{"compound": "Hf2V3Pt", "space_group": "R-3m", "system": "Zn substituting for Pt, 1 in 4", "method": "optB88-vdW", "remark": "doubtful: it includes the strain energy of another functional's geometry", "ΔE_sub [eV]": 2.35}